DFT results

Calculations on WMo2Mn (space group F-43m, No. 216) with MS2 yield a cell volume V of 230.5 Å³ and a number of atoms in the cell of 16.
Calculations on Au5Ag (space group P-6m2, No. 187) with PET-OMAD-S (machine-learned potential) yield a unit cell volume (Z = 1) of 101.4 Å³.